{"formula": "SmOF (samarium oxide fluoride)", "sg": "No. 62", "xc": "r2SCAN meta-GGA", "elastic constant C44 [GPa]": 39.5, "elastic constant C55 [GPa]": 55.6, "elastic constant C66 [GPa]": 52.5}